DFT results

NaEuMo2O8 (space group C2/m) | DFT-PBEsol | energy to promote an f electron to empty band states (Hubbard-I limit): 8.0 eV